DFT results

r2SCAN+U run on rhombohedral Ni2MnRhO6 (R3) finished: site moments (Mn) = 2.91 μB, site moments (Rh) = -0.34 μB
r2SCAN+U run on Na2GaCrF8 (Cmmm) finished: site moments (Cr) = 2.37 μB
r²SCAN run on rhombohedral NaAmS2 (R-3m) finished: site moments (Am) = 5.88 μB, site moments (S) = -0.12 μB
r²SCAN run on tetragonal NiPt9Sn2 (P4/mmm) finished: site moments (Ni) = 1.37 μB